Within r²SCAN, ordered Ba<sub>2.5</sub>Sr<sub>1.5</sub>Au (Ibam, orthorhombic) is found to have a DOS at E<sub>F</sub> with SOC of 0.79 per eV per atom.
Within r2SCAN+rVV10, Ba<sub>3</sub>Au<sub>3</sub>As<sub>2</sub> (Cmcm, orthorhombic) is found to have a 4p-projected electron count per As site in the occupied bands of 4.5 and a barycentre of the filled part of the As 4p band referenced to the Fermi energy of -2.33 eV.
ZrVGa (Pnma, orthorhombic) was studied in r²SCAN, where its avg. Bader charge (Zr) equals 1.31 e, its avg. Bader charge (V) equals 0.36 e and its avg. Bader charge (Ga) equals -1.68 e.
Within r2SCAN+rVV10, Cs<sub>6</sub>TaP<sub>4</sub> (P6<sub>3</sub>mc, hexagonal) is found to have a spin contribution to the total magnetic moment with SOC of 0.91 μB per formula unit.
Within r²SCAN, TiPt<sub>3</sub>Ga (C2/c, monoclinic) is found to have a DOS at the Fermi level of 0.38 per eV per atom.
Within LDA, a (101)-oriented surface of La<sub>2</sub>NiP (Cmcm, orthorhombic) (no spin) is found to have a work function φ of 3.23 eV.
Ru(0001) on ZnWO4(010) (wolframite structure) was studied in r2SCAN+rVV10 with HSE06 band edges, where its Φ<sub>Bn</sub> equals 0.53 eV.
Y3InO (P4/nmm) was studied in r²SCAN, where its worst-axis resistivity scaling figure of merit ρ<sub>0</sub> × λ equals 61.0 ×10⁻¹⁶ Ω m².